Within r2SCAN, Zr2Si on Si(001), with segregated Pt is found to have an interface energy per unit area of 0.18 J m⁻².
Within r2SCAN, titanium/AlGaAs2(001) is found to have an interface energy per unit area of -0.68 J m⁻².
V3Ge/germanium(111) was studied in r2SCAN, where its interface energy per unit area equals 1.02 J m⁻².
gold/diamond(001) was studied in r2SCAN, where its interface energy per unit area equals 4.32 J m⁻².
Within r2SCAN, nickel diarsenide/H-terminated diamond(110) is found to have an interface energy per unit area of 0.07 J m⁻².
Within r2SCAN, gold/gallium phosphide (110) is found to have an interface energy per unit area of 0.67 J m⁻².
Y3Ge5/aluminum antimonide (001) was studied in r2SCAN, where its interface energy per unit area equals 0.12 J m⁻².
Within r2SCAN, NbGa3/zinc selenide (001) is found to have an interface energy per unit area of 1.08 J m⁻².
Within r2SCAN, Sc5Sn3/3C-SiC(110) is found to have an interface energy per unit area of 1.65 J m⁻².
silver/indium arsenide (001) was studied in r2SCAN, where its interface energy per unit area equals 0.72 J m⁻².
W on AlAs(001) was studied in r2SCAN, where its interface energy per unit area equals 2.15 J m⁻².
HfSn/4H-SiC(000-1) was studied in r2SCAN, where its interface energy per unit area equals 1.36 J m⁻².
Within r2SCAN, α-FeSi2 on Ga2AsP(110) is found to have an interface energy per unit area of 1.81 J m⁻².
Within r2SCAN, LuSi on Si(001), with segregated Te is found to have an interface energy per unit area of 1.06 J m⁻².
Within r2SCAN, NbAu2/gallium nitride (10-10) is found to have an interface energy per unit area of 1.34 J m⁻².
yttrium monosilicide/aluminum phosphide (001) was studied in r2SCAN, where its interface energy per unit area equals 0.05 J m⁻².
Within r2SCAN, zirconium dodecaboride/zinc oxide (000-1) is found to have an interface energy per unit area of -0.49 J m⁻².
terbium/zinc oxide (10-10) was studied in r2SCAN, where its interface energy per unit area equals -9.63 J m⁻².
Within r2SCAN, LaRh3/aluminum phosphide (001) is found to have an interface energy per unit area of -0.51 J m⁻².
Ta5As4/silicon(111) was studied in r2SCAN, where its interface energy per unit area equals 1.31 J m⁻².
Within r2SCAN, zirconium digermanide/β-Ga2O3(-201) is found to have an interface energy per unit area of -2.07 J m⁻².
dinickel silicide/silicon(110), with Ir segregation was studied in r2SCAN, where its interface energy per unit area equals 0.66 J m⁻².
Er3Si5/zinc selenide (001) was studied in r2SCAN, where its interface energy per unit area equals -0.72 J m⁻².
Within r2SCAN, YZn/Cd2SeTe(001) is found to have an interface energy per unit area of -1.46 J m⁻².
Within r2SCAN, dinickel germanide/gallium arsenide (110) is found to have an interface energy per unit area of 1.03 J m⁻².
Within r2SCAN, trichromium silicide/cadmium sulfide (000-1) is found to have an interface energy per unit area of 1.56 J m⁻².
Ni3Ge/indium phosphide (110) was studied in r2SCAN, where its interface energy per unit area equals 0.71 J m⁻².
Within r2SCAN, iridium oxide/AlGaAs2(110) is found to have an interface energy per unit area of -4.17 J m⁻².
Within r2SCAN, LaZn5/SiGe(110) is found to have an interface energy per unit area of 0.49 J m⁻².
Within r2SCAN, hafnium nitride/boron arsenide (110) is found to have an interface energy per unit area of 1.58 J m⁻².
Ti5Si3 on O-terminated diamond(001) was studied in r2SCAN, where its interface energy per unit area equals -4.75 J m⁻².
titanium/cadmium telluride (001) was studied in r2SCAN, where its interface energy per unit area equals 0.107 J m⁻².